First-principles data

Crystal	Space group	Case	Method	ρ_ph(77 K) from Ziman's formula (r2SCAN, with any SOC correction) [uOhm cm]
Sr2PdPt2	Immm	-	the Boltzmann equation for a metal (r2SCAN, scaled by Ziman's formula, with PBEsol's spin-orbit correction)	5.15
Pt2Ga	No. 225	spin-orbit: if heavy	the Boltzmann equation for a metal (r2SCAN, scaled by Ziman's formula, with PBEsol's spin-orbit correction)	0.95